Computed values

Formula	Symmetry	Case	Functional	Remark	Result
Ga7AlP8	F-43m	chromium-on-gallium substitution, Wyckoff 4a (0, 0, 0), at the chemical potential limit that most favors the defect	r²SCAN with HSE06 band edges	-	defect formation enthalpy with the Fermi energy at midgap 1.41 eV
antifluorite magnesium germanide	-	magnesium self-interstitial	r²SCAN with HSE06 band edges	further charges may be stable	(2+/+) defect level above the top of the valence band 0.47 eV; (2+/+) defect level below the bottom of the conduction band 0.04 eV; (+/0) defect level above the top of the valence band 0.50 eV; donor ionization energy (+/0) 0.01 eV
BiAlTeO6	P312	free holes	HSE06 with spin–orbit coupling	-	Seebeck coefficient at 600 K and a carrier concentration of 1e+18 cm⁻³ 590 uV/K; Seebeck coefficient at 600 K and a carrier concentration of 1e+19 cm⁻³ 393 uV/K; Seebeck coefficient at 600 K and a carrier concentration of 1e+20 cm⁻³ 208 uV/K; Seebeck coefficient at 600 K and a carrier concentration of 1e+21 cm⁻³ 97 uV/K
CsMnCrF6	P312	-	DFT (r2SCAN)	-	computed maximum gap around the Fermi energy 2.623 eV; computed E_LUMO − E_HOMO 2.623 eV
Ba5In2Bi	I4/mcm	-	DFT (r2SCAN)	-	magnetic moment 0.3 μB per atom
BaAs3	C2/m	+0.8% biaxial strain in the (001) plane	PET-OMAD-S (machine-learned potential)	without LO-TO splitting	highest phonon wavenumber at q = 0 (without LO–TO splitting) 238 1/cm
Al1.875Y0.125O3	R-3c	randomly substituted solid solution	hybrid DFT (HSE06)	-	computed E_gap 7.5 eV
Bi3In5S12	C2/m	Bi vacancy, site 4i at 0.45 0 0.29	r²SCAN with HSE06 band edges	further charges may be stable	(+/3-) defect level above the top of the valence band 0.93 eV; (+/3-) defect level below the bottom of the conduction band 1.16 eV
Fe2In2O7	Fd-3m	-	r²SCAN+U	-	plasma frequency 2.10 eV; Fermi velocity vF (rms) 3.59 ×10⁵ m/s; λ × ρ0 41.9 ×10⁻¹⁶ Ω m²; spin polarization of the current 100 %
Mo3Si on Si(110), with segregated Se	-	-	r²SCAN with HSE06 band edges	this method failed its lab check	electron injection barrier 0.37 eV; hole injection barrier 0.74 eV
La11Fe4Ga9	Cmmm	-	DFT (r2SCAN)	-	density of states at the Fermi energy 0.75 per eV per atom
TaTe5	Cmcm	-	r²SCAN+rVV10	-	unscreened Drude plasma frequency ħω_p 3.41 eV; minimum unscreened plasma energy over polarizations 0.74 eV; lowest plasmon energy ħω_pl 17.90 eV; solar absorptivity of the opaque material 51 %; luminous transmittance of a 10 nm thick film 36 %; width of the hyperbolic region 0.13 eV
TiVCAs	P-6m2	-	DFT (r2SCAN)	-	C_abs/V of a small sphere in water (400–700 nm) 14 μm²/μm³; C_abs/V of a small sphere in water (700–1350 nm) 4.3 μm²/μm³
Mn3Zn5	Cmmm	-	DFT (r2SCAN)	metallic, and in good metals electrons carry most of the heat	B/G 2.14; longitudinal acoustic velocity 4.52 km/s; transverse speed of sound 2.43 km/s; average elastic wave velocity vm 2.71 km/s; characteristic Debye temperature Θ 334 K; amorphous limit of the lattice thermal conductivity 0.89 W/m-K
KBrCl	C2/m	-	r²SCAN with spin–orbit coupling	-	hole-band spin splitting 0.00 meV; valence-band spin-splitting strength αv 0.00 eV Å; SOC-induced conduction-band spin splitting 0.00 meV; spin-splitting parameter α of the conduction band 0.00 eV Å
Pb6PoSe5	C2/m	-	r²SCAN+rVV10	-	electron occupation of the 6s subshell per lead atom 1.9; lead 6s band centre (filled states only, valence band top at zero) -7.69 eV; electron occupation of the 6p subshell per lead atom 1.6; electron occupation of the 6p subshell per polonium atom 4.3; polonium 6p band centre (filled states only, valence band top at zero) -2.02 eV; electron occupation of the 4p subshell per selenium atom 4.6